P4/mmm Sr2Nb5O9(001) on C2/m Ni3Sn4(001), fit 2
functional: r²SCAN+rVV10
work of interfacial separation: 1.15 J m-2
smallest cross-interface atomic separation: 2.11 Å
contact potential difference: -1.13 eV

monoclinic TlSbCl₆ (space group C2/c)
functional: r²SCAN+SOC
VB spin splitting: 0.00 meV
spin-splitting parameter α of the valence band: 0.00 eV Å
spin splitting Δ_CB: 0.00 meV
CB spin-splitting coefficient α: 0.00 eV Å

1L-WSe₂–Ta₀.₉Ga₀.₁O₂.₄ interface
functional: dielectric-dependent PBE0
remark: a learned potential made the glass; this method failed its lab check
calculated band gap of the dielectric: 5.656 eV

rhombohedral Cs₂U₃RuO₁₂ (cesium uranium ruthenium oxide) (space group R-3m)
functional: DFT-r2SCAN
E_form: -2.77 eV per atom

monoclinic Ag₂IrF₇ (silver iridium fluoride) (space group C2/c), 193Ir Mössbauer resonance
functional: DFT-r2SCAN
δ_IS (Ir, rel. to Ir metal): -1.22 mm/s

orthorhombic CdBe₂S₂Se (space group Imm2), uniaxial strain ε = -0.8% along [100]
functional: DFT-PBEsol
average volume per atom: 17.8 Å3/atom

trigonal Mg₂HgZnS₄ (magnesium mercury zinc sulfide) (space group P3m1), pressurized to 4 GPa
functional: DFT-PBEsol
calculated minimum direct band gap: 1.237 eV

monoclinic NaLi₃Ce₂Se₆ (sodium lithium cerium selenide) (space group C2/m)
functional: r²SCAN shifted to the HSE06 gap
static refractive index n(0): 2.73
high-frequency relative permittivity: 7.45
real part of the complex refractive index at 589 nm: 3.26
long-wavelength refractive-index anisotropy: 0.266
589 nm birefringence: 0.384
E_onset (direct absorption, α = 1/μm): 1.55 eV

cubic ZnGa₂O₄ (110)/cubic AlAs (110) interface
functional: r²SCAN+rVV10 with HSE06 band edges
valence band offset E_v(ZnGa₂O₄) − E_v(AlAs): -3.00 eV
conduction band offset E_c(ZnGa₂O₄) − E_c(AlAs): -0.56 eV

FrNa4Hg3F12 (space group Im-3)
functional: DFT-r2SCAN
total magnetic moment per atom: 0.05 μ_B/atom

MnTiTe3 (space group R-3)
functional: r²SCAN+rVV10
electric field gradient V_zz at Mn: -0.51 ×10²¹ V/m²
electric field gradient asymmetry η at the manganese nucleus: 0.00
Mn quadrupolar coupling magnitude: 4.10 MHz
highest Mn NQR frequency: 1.23 MHz
electric field gradient V_zz at Ti: -0.72 ×10²¹ V/m²
electric field gradient asymmetry η at the titanium nucleus: 0.00

orthorhombic Zr-Pt-Zn compound Zr₂PtZn (space group Amm2)
functional: DFT-r2SCAN
electric field gradient V_zz at Zn: 3.80 ×10²¹ V/m²
electric field gradient asymmetry η at the zinc nucleus: 0.53
Zn quadrupolar coupling magnitude: 11.2 MHz
highest Zn NQR frequency: 3.20 MHz